Simulation summary

Within r2SCAN+DMFT on the frontier bands at 600 K with U = 3.9 eV and J = 0.49 eV, AlVO3 in R-3 (u: 3.9, j: 0.49, bands: r2scan, kelvin: 600) is found to have an instantaneous local moment along one axis by DMFT on the frontier bands of 1.98 μB.